First-principles data

* pyrochlore Gd2Sn2O7: HSE06 HSE06 mean altermagnetic band splitting 0.0258 eV
* FeSbO4 (space group Pnc2): a study of an altermagnet's splitting in HSE06 (with r2SCAN+U's k-mesh correction) (remark: from a coarse k-mesh) HSE06 mean altermagnetic band splitting 0.040 eV
* Cu3Be2O5 (space group No. 131): a study of an altermagnet's splitting in HSE06 (with r2SCAN+U's k-mesh correction) (remark: from a coarse k-mesh) HSE06 mean altermagnetic band splitting 0.334 eV
* PbCu2O4 (space group No. 88): a test of r2SCAN's magnetic order (no splitting calculated) HSE06 mean altermagnetic band splitting 0.000 eV
* Nb3MoO8 (space group No. 8): a test of r2SCAN+U's magnetic order (no splitting calculated) (remark: not an altermagnet) HSE06 mean altermagnetic band splitting 0.000 eV
* Ni2PtO4 (space group No. 91): a test of r2SCAN+U's magnetic order (no splitting calculated) (remark: not an altermagnet) HSE06 mean altermagnetic band splitting 0.000 eV
* Li4SrLa15Co4O32 (space group No. 5): a test of r2SCAN+U's magnetic order (no splitting calculated) (remark: not an altermagnet) HSE06 mean altermagnetic band splitting 0.000 eV
* YMoO3 (space group Pnma): HSE06 HSE06 mean altermagnetic band splitting 0.018 eV